First-principles data

At the r2SCAN+rVV10 level, KSrCu2Cl6 in No. 2 shows a Cu–Cl nearest-neighbor distance of 2.18 Å, a Sr–Cl nearest-neighbor distance of 2.87 Å and a K–Cl nearest-neighbor distance of 3.05 Å.